First-principles data

| Compound | Symmetry | Theory | Result |
|---|---|---|---|
| RbNi$_{2}$S$_{3}$ (rubidium nickel sulfide) | R$\bar{3}$m, no. 166 | r2SCAN | mean atoms-in-molecules (AIM) charge on Rb 0.82 e; mean atoms-in-molecules (AIM) charge on Ni 0.57 e; mean atoms-in-molecules (AIM) charge on S -0.65 e |
| K$_{8}$PaO$_{6}$ (potassium protactinium oxide) | R$\bar{3}$, no. 148 | r²SCAN+rVV10 | mean atoms-in-molecules (AIM) charge on K 0.72 e; mean atoms-in-molecules (AIM) charge on Pa 2.84 e; mean atoms-in-molecules (AIM) charge on O -1.39 e |